DFT results

| compound | symmetry | theory | result |
|---|---|---|---|
| CMo2P3Ru2 | P3m1 | PET-MAD-S 1.6 (machine-learned potential) | volume of the conventional unit cell 105.0 Å³; number of formula units Z 1 |
| Fe4Co2SiGe | P-4m2 | DFT (PBEsol) | cell volume 87.01 Å³; number of formula units Z 1 |
| aluminum indium oxide (AlInO3) | R3c | PBEsol+D3(BJ) | cell volume (hexagonal axes) 301.9 Å³; number of atoms in the cell 30 |
| Ca2CuZn3Al4 intermetallic | P-4m2 | r2SCAN meta-GGA | cell volume V 188.8 Å³; number of formula units Z 1; volume per atom 18.88 Å³ |
| Mo3Co3Pt2 intermetallic | Pmm2 | r2SCAN meta-GGA | unit cell volume 112.3 Å³; number of atoms in the cell 8 |
| CGe5Sn2 | R3m | PET-MAD-S 1.6 (machine-learned potential) | unit cell volume (hexagonal axes, 24 atoms) 534.8 Å³; volume per atom 22.28 Å³ |
| scandium yttrium phosphide (ScY2P) | R-3m | DFT (PBEsol) | unit cell volume (hexagonal axes, Z = 3) 318.1 Å³; volume per atom 26.51 Å³ |
| tungsten phosphide (WP) | I4_1md | r2SCAN meta-GGA | volume of the conventional unit cell 115.8 Å³; number of atoms in the cell 8 |
| magnesium cadmium oxide (Mg3Cd2O5) | R-3m | DFT (PBEsol) | cell volume (hexagonal axes) 324.6 Å³; number of formula units Z 3 |
| SeSnTe4Zn4 | P4mm | PET-MAD-S 1.6 (machine-learned potential) | cell volume 275.5 Å³; number of formula units Z 1; volume per atom 27.55 Å³ |
| rocksalt AgCl | Fm-3m | DFT (PBEsol) | unit cell volume (8 atoms) 161.4 Å³ |
| aluminum tin oxide (Al2Sn2O5) | P2_1 | r2SCAN+rVV10 | cell volume V (Z = 4) 465.5 Å³ |